r2SCAN+D3(BJ)-ATM gives a neutral Se vacancy (VSe) (next to 4 Zn) in ordered Cd0.25Zn0.75S0.5Se0.5 in Pm (32-atom cell, from the pure elements) a defect formation energy of 3.97 eV.

r2SCAN meta-GGA predicts that NbCo2Ir in Ama2 has a sizes of spin moments (with spin-orbit coupling, Co) of 1.31 μB.

r2SCAN meta-GGA gives NaBaP3O6N3H3 in C2/m an elastic constant (C11) of 81.4 GPa, an elastic constant (C12) of 32.6 GPa, an elastic constant (C13) of 30.5 GPa, an elastic constant (C22) of 105 GPa, an elastic constant (C23) of 26.9 GPa and an elastic constant (C33) of 92.3 GPa.

r2SCAN+SOC predicts that Fe4CoB2P in I4/mcm has an orbital moments (spins along c, Co) of 0.058 μB and an orbital moments (spins along a, Co) of 0.067 μB.